Calculations on MgZrCu (P6̄2m, hexagonal) with DFT (r2SCAN) yield a ρ × λ (worst axis) of 28.6 ×10⁻¹⁶ Ω m² and a degree of spin polarization of the current of -31 %.